Formula  Symmetry  Functional  Result
double perovskite NaHoNiWO$_{6}$  -  r²SCAN+U  C$_{11}$ 244 GPa; C$_{12}$ 115 GPa; C$_{13}$ 98.2 GPa; C$_{22}$ 254 GPa; C$_{23}$ 104 GPa; C$_{33}$ 242 GPa
KBaRhH$_{6}$  F$\bar{4}$3m  r²SCAN  C$_{11}$ 56.9 GPa; C$_{12}$ 20.3 GPa; C$_{44}$ 16.7 GPa
Sc$_{2}$Te$_{3}$  R$\bar{3}$  r²SCAN+rVV10  C$_{15}$ 1.7 GPa
alpha-SrSiO3  C2/c  r²SCAN  C$_{44}$ 58.1 GPa; C$_{55}$ 59.6 GPa; C$_{66}$ 40.8 GPa; C$_{15}$ 0.2 GPa; C$_{25}$ -3.4 GPa; C$_{35}$ 4.6 GPa
C4H8CuO6  P-1  r²SCAN+rVV10  C$_{45}$ -0.7 GPa; C$_{46}$ 0.5 GPa; C$_{56}$ 1.1 GPa
Sr$_{4}$Ca$_{3}$Zn  P4/mmm  r²SCAN  C$_{11}$ 30.8 GPa; C$_{12}$ 5.7 GPa; C$_{13}$ 13.2 GPa; C$_{33}$ 21.0 GPa; C$_{44}$ 12.2 GPa; C$_{66}$ 5.7 GPa
MoCr$_{2}$C  Cmcm  r²SCAN  C$_{44}$ 146 GPa; C$_{55}$ 211 GPa; C$_{66}$ 200 GPa
VMnAs$_{2}$  Pnnm  r²SCAN  C$_{11}$ 131 GPa; C$_{12}$ 38.3 GPa; C$_{13}$ 51.4 GPa; C$_{22}$ 150 GPa; C$_{23}$ 56.1 GPa; C$_{33}$ 151 GPa
Te$_{2}$SO$_{7}$  Pmn2$_{1}$  r²SCAN+rVV10 and r²SCAN  C$_{44}$ 28.1 GPa; C$_{55}$ 28.3 GPa; C$_{66}$ 24.0 GPa
Hf4WZn3  P4/mmm  r²SCAN  C$_{11}$ 195 GPa; C$_{12}$ 112 GPa; C$_{13}$ 103 GPa; C$_{33}$ 173 GPa; C$_{44}$ 85.9 GPa; C$_{66}$ 85.7 GPa
SmPdCd  P$\bar{6}$2m  r²SCAN  C$_{11}$ 119 GPa; C$_{12}$ 72.5 GPa; C$_{13}$ 73.6 GPa; C$_{33}$ 103 GPa; C$_{44}$ 33.0 GPa
Co$_{8}$Ge  I4/mmm  r²SCAN  C$_{11}$ 339 GPa; C$_{12}$ 77.4 GPa; C$_{13}$ 159 GPa; C$_{33}$ 249 GPa; C$_{44}$ 132 GPa; C$_{66}$ 43.1 GPa
Ba$_{2}$Hf$_{3}$S$_{8}$  C2/m  r²SCAN+rVV10  C$_{44}$ 25.7 GPa; C$_{55}$ 28.6 GPa; C$_{66}$ 3.9 GPa; C$_{15}$ -0.5 GPa; C$_{25}$ 4.8 GPa; C$_{35}$ 0.9 GPa
CaAgSb  P6$_{3}$mc  r²SCAN+rVV10  C$_{11}$ 116 GPa; C$_{12}$ 56.7 GPa; C$_{13}$ 29.7 GPa; C$_{33}$ 79.4 GPa; C$_{44}$ 37.7 GPa
ScNb$_{4}$C$_{4}$  I4/m  r²SCAN  C$_{11}$ 419 GPa; C$_{12}$ 112 GPa; C$_{13}$ 108 GPa; C$_{33}$ 545 GPa; C$_{44}$ 142 GPa; C$_{66}$ 166 GPa
VCl$_{3}$  P$\bar{1}$  r²SCAN+U+rVV10  C$_{24}$ -0.2 GPa; C$_{25}$ 1.7 GPa; C$_{26}$ -1.7 GPa; C$_{34}$ 0.3 GPa; C$_{35}$ -0.3 GPa; C$_{36}$ -0.7 GPa
Mn$_{3}$Fe$_{2}$V(PO$_{4}$)$_{6}$  P1  r²SCAN+U  C$_{45}$ 0.1 GPa; C$_{46}$ 9.8 GPa; C$_{56}$ -0.5 GPa
Tb$_{2}$Au$_{2}$In  P4/mbm  r²SCAN  C$_{11}$ 126 GPa; C$_{12}$ 75.4 GPa; C$_{13}$ 74.2 GPa; C$_{33}$ 114 GPa; C$_{44}$ 44.2 GPa; C$_{66}$ 38.9 GPa
Ba$_{2}$Sn$_{3}$  Cmce  r²SCAN  C$_{11}$ 45.0 GPa; C$_{12}$ 23.4 GPa; C$_{13}$ 26.7 GPa; C$_{22}$ 58.6 GPa; C$_{23}$ 25.1 GPa; C$_{33}$ 54.4 GPa
CrPd$_{2}$Pt  P4/mmm  r²SCAN  C$_{11}$ 247 GPa; C$_{12}$ 156 GPa; C$_{13}$ 160 GPa; C$_{33}$ 248 GPa; C$_{44}$ 92.0 GPa; C$_{66}$ 95.1 GPa
Na$_{4}$MgGe$_{2}$Se$_{6}$  C2  r²SCAN  C$_{44}$ 16.8 GPa; C$_{55}$ 21.1 GPa; C$_{66}$ 19.3 GPa; C$_{15}$ -0.6 GPa; C$_{25}$ 2.8 GPa; C$_{35}$ -0.1 GPa
K$_{3}$La(PO$_{4}$)$_{2}$  P2$_{1}$/m  r²SCAN  C$_{46}$ -1.3 GPa
In$_{2}$VF$_{6}$  P2$_{1}$/c  r²SCAN+U  C$_{46}$ -0.6 GPa
Pd$_{4}$Ag$_{4}$Au  I4/mmm  r²SCAN  C$_{11}$ 223 GPa; C$_{12}$ 85.1 GPa; C$_{13}$ 121 GPa; C$_{33}$ 178 GPa; C$_{44}$ 60.5 GPa; C$_{66}$ 22.8 GPa